Formula; Symmetry; Functional; Result
MgZnP; P-3m1, no. 164; r²SCAN; unit cell volume (Z = 2) 122.6 Å³
Au3Cu; Pm-3m, no. 221; SCAN; "unit cell volume 62.75 Å³; number of formula units Z 1; volume per atom 15.69 Å³"